Simulation summary

tetragonal LiBa2Pd4Bi3 intermetallic (P-4m2) by r2SCAN+rVV10 → plasma frequency 3.05 eV, rms Fermi velocity 4.55 ×10⁵ m/s, resistivity times mean free path 25.5 ×10⁻¹⁶ Ω m², lowest plasma frequency 1.63 eV, highest plasma frequency 3.56 eV, resistivity times mean free path along best axis 19.0 ×10⁻¹⁶ Ω m²
Ti3VMo (P21/m) by r²SCAN → plasma frequency 2.17 eV, rms Fermi velocity 1.77 ×10⁵ m/s, resistivity times mean free path 20.7 ×10⁻¹⁶ Ω m², lowest plasma frequency 2.02 eV, highest plasma frequency 2.33 eV, resistivity times mean free path along best axis 19.2 ×10⁻¹⁶ Ω m²
TiCo10B3 (Fm-3m) by r²SCAN → plasma frequency 2.75 eV, rms Fermi velocity 2.04 ×10⁵ m/s, resistivity times mean free path 18.8 ×10⁻¹⁶ Ω m², spin polarisation of current 74 %
Ni4Zn9 (I-43m) by r²SCAN → plasma frequency 4.59 eV, rms Fermi velocity 4.30 ×10⁵ m/s, resistivity times mean free path 11.0 ×10⁻¹⁶ Ω m², spin polarisation of current 8 %
tetragonal zirconium rhodium silicide (Zr4RhSi) (I422) by r²SCAN → plasma frequency 2.62 eV, rms Fermi velocity 2.68 ×10⁵ m/s, resistivity times mean free path 21.2 ×10⁻¹⁶ Ω m², lowest plasma frequency 1.79 eV, highest plasma frequency 3.76 eV, resistivity times mean free path along best axis 11.4 ×10⁻¹⁶ Ω m²
La3Ag2Au9 (Immm) by r²SCAN → plasma frequency 3.69 eV, rms Fermi velocity 5.30 ×10⁵ m/s, resistivity times mean free path 20.4 ×10⁻¹⁶ Ω m², lowest plasma frequency 2.92 eV, highest plasma frequency 4.58 eV, resistivity times mean free path along best axis 14.0 ×10⁻¹⁶ Ω m²
orthorhombic Ca2Pt3Sn5 intermetallic (Cmc21) by r²SCAN → plasma frequency 3.30 eV, rms Fermi velocity 5.99 ×10⁵ m/s, resistivity times mean free path 28.3 ×10⁻¹⁶ Ω m², lowest plasma frequency 1.85 eV, highest plasma frequency 4.74 eV, resistivity times mean free path along best axis 14.3 ×10⁻¹⁶ Ω m²
monoclinic palladium bismuth selenide (Pd3Bi2Se2) (C2/m) by r²SCAN → plasma frequency 3.46 eV, rms Fermi velocity 6.02 ×10⁵ m/s, resistivity times mean free path 26.4 ×10⁻¹⁶ Ω m², lowest plasma frequency 2.94 eV, highest plasma frequency 3.89 eV, resistivity times mean free path along best axis 21.6 ×10⁻¹⁶ Ω m²
tetragonal NiCu2Al3 intermetallic (P4/mmm) by r²SCAN → plasma frequency 6.17 eV, rms Fermi velocity 9.55 ×10⁵ m/s, resistivity times mean free path 12.9 ×10⁻¹⁶ Ω m², lowest plasma frequency 5.99 eV, highest plasma frequency 6.26 eV, resistivity times mean free path along best axis 12.5 ×10⁻¹⁶ Ω m²
monoclinic Ra4AsBr4 (C2/m) by r2SCAN+rVV10 → plasma frequency 1.95 eV, rms Fermi velocity 3.96 ×10⁵ m/s, resistivity times mean free path 55.1 ×10⁻¹⁶ Ω m², lowest plasma frequency 1.21 eV, highest plasma frequency 2.48 eV, resistivity times mean free path along best axis 35.0 ×10⁻¹⁶ Ω m²
orthorhombic palladium zinc silicide (Pd3Zn2Si) (Cmmm) by r²SCAN → plasma frequency 6.60 eV, rms Fermi velocity 8.21 ×10⁵ m/s, resistivity times mean free path 9.57 ×10⁻¹⁶ Ω m², lowest plasma frequency 6.24 eV, highest plasma frequency 6.97 eV, resistivity times mean free path along best axis 9.06 ×10⁻¹⁶ Ω m²
CuAgZn2 (P4/mmm) by r²SCAN → plasma frequency 8.82 eV, rms Fermi velocity 13.6 ×10⁵ m/s, resistivity times mean free path 8.85 ×10⁻¹⁶ Ω m², lowest plasma frequency 8.32 eV, highest plasma frequency 9.06 eV, resistivity times mean free path along best axis 8.37 ×10⁻¹⁶ Ω m²